First-principles data

With DFT-r2SCAN, we obtain for TiV2Tc2Co [P-3m1] a mean formation energy of a set of vacancies of 2.91 eV.

Calculations on ZrMoWO₈ [No. 8] with MACE-MPA-0 (machine-learned potential) (remark: doubtful: it relaxed to a cell whose proportions differ from the given one's by over 8%) yield a mean atomic volume of 18.6 Å³/atom.

Calculations on Zn on Ga's site next to Zn on Ga's site in zinc-blende GaAs [F-43m] with DFT-HSE06 (remark: shallow levels aren't counted) yield a highest thermodynamically stable charge state of -1 e and a most negative stable charge state of -2 e.

Calculations on ZnInGaO4 [R3m] with DFT-r2SCAN (remark: without LO-TO splitting) yield a highest optical phonon frequency at Γ of 648 cm^-1.

Calculations on Eu₂VF₈ [No. 2] with r²SCAN+U yield a shortest V–F bond length of 1.87 Å and a shortest Eu–F bond length of 2.32 Å.

With r²SCAN + spin-orbit coupling, we obtain for electrons in GeSb₂Se₄ [No. 160] (remark: The undoped crystal's own electrons and holes change the coefficient by 10 μV/K or more up to 10¹⁹ per cm³ at 300 K, up to 10²⁰ at 600 K and up to 10²⁰ at 900 K, and the second set's often at heavier doping and lower temperature too. Those values, of which some even have their sign reversed, hang on the gap, and on giving electrons and holes the same relaxation time. r2SCAN usually makes a gap too narrow. HSE06 gives these bands a gap of 0.08 eV) a thermopower at 300 K for a doping level of 1e+18 cm⁻³ of 10 μV/K, a thermopower at 300 K for a doping level of 1e+19 cm⁻³ of -86 μV/K, a thermopower at 300 K for a doping level of 1e+20 cm⁻³ of -74 μV/K and a thermopower at 300 K for a doping level of 1e+21 cm⁻³ of -35 μV/K.

With DFT-r2SCAN, we obtain for orthorhombic Sr₂SiO₄(100) (outermost layer half a layer of Sr₂O₂, subsurface Sr, O, 2 O, Si, Si, 2 O, O, Sr and Sr₂O₂, from the bulk band edges) a surface electron affinity of -0.92 eV.

With r²SCAN+rVV10, we obtain for BiSc₂AlTe₅ [No. 156] a formation energy of -0.91 eV per atom.

Calculations on HgI [No. 139] (at p = 0.5 GPa) with HSE06+D3 yield a relative volume variation of -4.122 %.

Calculations on cubic SrO(100) with an orthorhombic InSbS₃(001) overlayer, coincidence cell 2 with r²SCAN+rVV10 with HSE06 band edges yield a valence band offset ΔEv (positive if lower in the substrate) of -0.956 eV and a conduction band offset ΔEc (positive if lower in the substrate) of -3.58 eV.

With DFT-r2SCAN, we obtain for BaBiVO₅ [No. 2] a bulk modulus of 32 GPa.

With r²SCAN+rVV10 with HSE06 band edges, we obtain for cubic AlAs(100) with an orthorhombic perovskite BaTiO₃(100) overlayer, coincidence cell 2 a valence band offset ΔEv (positive if lower in the substrate) of -2.42 eV and a conduction band offset ΔEc (positive if lower in the substrate) of -0.888 eV.

With DFT-r2SCAN, we obtain for Ca₂Ga₃ [No. 43] a PDOS(EF) of calcium 3d orbitals per eV per atom of Ca of 0.32, a PDOS(EF) of gallium 4s orbitals per eV per atom of Ga of 0.031 and a PDOS(EF) of gallium 4p orbitals per eV per atom of Ga of 0.33.

With DFT-r2SCAN, we obtain for YTiSn [No. 129] a resistivity × MFP, worst axis of 67.8 ×10⁻¹⁶ Ω m² and a spin polarization of the current of -22 %.

With r²SCAN+rVV10, we obtain for BaCaAg₂As₂ [No. 164] a theoretical Eg of 0.31 eV.

Calculations on SrAuAl [No. 62] with MACE-MPA-0 (machine-learned potential) yield a mean atomic volume of 24.1 Å³/atom.

Calculations on CuVO₃ [No. 204] with PBEsol+DMFT yield a largest lasting magnetic moment of any d shell in the paramagnetic regime of 0.645 μB, a max. instantaneous d moment of 1.531 μB and a QP mass enhancement of 3.204.

Calculations on HfTaMnRu [No. 99] with DFT-r2SCAN yield an avg. Bader vol. (Hf) of 13.2 Å3, an avg. Bader vol. (Ta) of 14.3 Å3, an avg. Bader vol. (Mn) of 15.1 Å3 and an avg. Bader vol. (Ru) of 19.4 Å3.

Calculations on ZnIn2SnN4 [Pm] (on the lattice of ZnGa2SnN4) with DFT-r2SCAN yield a theoretical Eg of 0.16 eV.

With r²SCAN+rVV10, we obtain for Tl₃Ho₂ScS₆ [No. 12] (remark: 4f levels left out) a distance to the convex hull of 6 meV atom⁻¹, a density of 6.66 g/cm3 and a ΔHf (incl. SOC) of -1.656 eV per atom.

Calculations on the Vac_Ge defect in K₄GeSe₄ [No. 218] (on the 6c site with fractional coordinates (0.25, 0.5, 0)) with DFT-HSE06 yield a double donor level (+2/+1) above Ev of 0.71 eV, a double donor level (+2/+1) below Ec of 2.52 eV, a donor level (+1/0) above Ev of 1.40 eV, a donor level (+1/0) below Ec of 1.84 eV, a transition level (0/-2) above Ev of 2.19 eV and a transition level (0/-2) below Ec of 1.04 eV.

With r²SCAN+rVV10, we obtain for a film of cubic ZrN(100) on hexagonal La(0001) a work per unit area to separate the interface into two free surfaces of 1.91 J/m^2, a shortest distance across the interface of 2.63 Å and a ΔΦ (film relative to the substrate) of -1.13 eV.

With DFT-r2SCAN, we obtain for La₂Ni₁₅Al₂ [No. 166] a La atomic magnetic moment μ(La) of -0.06 μB.

Calculations on P63/mmc BN(0001) on Fm-3m BaF2(111) with r²SCAN+rVV10 yield a work per unit area to separate the interface into two free surfaces of 0.321 J/m^2, a shortest distance across the interface of 2.73 Å and an interface dipole of 0.0732 eV.